1. tetragonal TiCrIr₆ in P4/mmm: PET-OMat-S (machine-learned potential) volume of the unit cell (Z = 1) 113.7 Å³
2. A15 V3Sn in Pm-3n: PET-OMat-S (machine-learned potential) volume of the unit cell (8 atoms) 122.3 Å³
3. scheelite-type calcium selenate: r2SCAN meta-GGA volume of the unit cell 297.1 Å³, number of formula units Z 4, volume per atom 12.38 Å³
4. rhombohedral potassium magnesium carbonate in R3̄m: PBE0 volume of the unit cell (hexagonal axes) 404.6 Å³, number of formula units Z 3
5. FeP3 in Im-3: r2SCAN meta-GGA volume of the unit cell (Z = 8) 471.4 Å³
6. monoclinic K₂TiBr₄I₂ in C2/m: PET-OMat-S (machine-learned potential) volume of the unit cell 676.9 Å³, number of atoms in the cell 18
7. monoclinic Na₂MnGa₂O₆ in C2/m: r2SCAN+U volume of the unit cell 240.9 Å³, number of formula units Z 2
8. rhombohedral tungsten disulfide in R3̄m: GFN1-xTB (tight binding) volume of the unit cell (hexagonal axes) 147.9 Å³, number of formula units Z 3, volume per atom 16.43 Å³
9. hexagonal YAgMg in P6₃/mmc: r2SCAN meta-GGA volume of the unit cell 138.3 Å³, number of atoms in the cell 6
10. trigonal AuCd in P3̄1m: r2SCAN meta-GGA volume of the unit cell (16 atoms) 317.8 Å³
11. rhombohedral cesium hexafluoroaurate in R3̄: r2SCAN meta-GGA volume of the unit cell (hexagonal axes) 427.2 Å³, number of formula units Z 3, volume per atom 17.80 Å³
12. hexagonal Mg₃Ag₃Zn₂Ga in P6̄2m: r2SCAN meta-GGA volume of the unit cell (Z = 1) 153.7 Å³